Calculated properties

Br36HfMg6Pd5 (space group P321) was studied in DFT-r2SCAN, where its unit-cell volume equals 1432 Å³ and its number of formula units Z equals 1.
LiBiBr6 (space group R-3) was studied in DFT-PBEsol, where its unit-cell volume (hexagonal axes, Z = 3) equals 681.5 Å³.